Calculations on the (010) surface of CaAsP2 (space group P-1) with r²SCAN yield a surface energy of 0.46 J/m2.
Calculations on the (101) surface of Y4Ag (space group I4/mmm) (6.9 Å film) with r²SCAN yield a surface energy of 1.11 J/m2.
With HSE06, we obtain for Hf₂Zr₂O (space group P4/mmm) (remark: doubtful: it includes the strain energy of another functional's geometry) a formation energy of -1.07 eV/atom.
With r2SCAN+U+rVV10, we obtain for CsRb₂MoCl₆ (space group Pmmn) a field gradient Vzz (Cs) of -6.82 ×10²¹ V/m², a field gradient's asymmetry (Cs) of 0.83, a quadrupole coupling size (Cs) of 0.565 MHz, a highest NQR line (Cs) of 0.112 MHz, a field gradient Vzz (Rb) of 2.66 ×10²¹ V/m² and a field gradient's asymmetry (Rb) of 0.76.
With r²SCAN, we obtain for Y₈CuAl₂ (space group C2/m) a shear modulus of 22.8 GPa, a Young's modulus of 59.0 GPa, a Poisson ratio of 0.29, a density of 4.54 g/cm³, a hydrostatic bulk modulus of 46.8 GPa and a universal anisotropy index of 1.6.
Calculations on TaWMo₂P₄ (space group Amm2) with PET-OMat-S (machine-learned potential) yield a volume of 14.9 Å³/atom.
With r²SCAN, we obtain for TaW₄ (space group I4/m) a density of 18.73 g/cm³, an energy above competing phases of 3 meV/atom, a cohesive energy of 8.05 eV/atom and a states at Fermi level of 0.35 per eV per atom.
Calculations on Cu₆Au₃Ga (space group P2₁/m) with r²SCAN yield a theoretical band gap with spin-orbit coupling of 0.00 eV.
Calculations on Zn₂(PO₄)F (space group C2/c) with r²SCAN yield an electrons per atom (filled shells, Zn 3d) of 10, a band centre from the valence band top (filled shells, Zn 3d) of -4.01 eV, an electrons per atom (filled shells, P 3p) of 1.0, a band centre from the valence band top (filled shells, P 3p) of -5.48 eV, an electrons per atom (filled shells, O 2p) of 5.2 and a band centre from the valence band top (filled shells, O 2p) of -3.31 eV.
With r2SCAN+rVV10, we obtain for SrLaCuSe₃ (space group Pnma) an electron density of states mass of 0.77 m_e, an effective density of conduction states at 300 K of 1.7e+19 per cm³, a distance to the next conduction band of 0.26 eV, a hole mass of 1.0 m_e, a hole density of states mass of 1.0 m_e and an effective density of valence states at 300 K of 2.7e+19 per cm³.
With r²SCAN, we obtain for KCu₃Se₂ (space group C2/m) an elastic constant (C44) of 14.6 GPa, an elastic constant (C55) of 18.1 GPa, an elastic constant (C66) of 11.7 GPa, an elastic constant (C15) of -6.6 GPa, an elastic constant (C25) of 3.5 GPa and an elastic constant (C35) of 3.8 GPa.
With SevenNet-0 (machine-learned potential), we obtain for substitutional fluorine on the oxygen site (4-fold site) in Ag₂In₂GeO₆ (space group C2/m) (1 in every 18 substituted) a substitution energy of -0.46 eV.